First-principles data

DFT-r2SCAN predicts that α-strontium metasilicate has a valence-band separation Ev1 − Ev2 of 0.00 eV. DFT-r2SCAN predicts that Sm2SiO4Se (space group Pbcm) has a valence-band separation Ev1 − Ev2 of 0.00 eV. r²SCAN+rVV10 predicts that ZrRb2As2 (space group Ibam) has a valence-band separation Ev1 − Ev2 of 0.59 eV. r²SCAN+rVV10 gives YLaRb2S4 (space group P2/m) a valence-band separation Ev1 − Ev2 of 0.00 eV.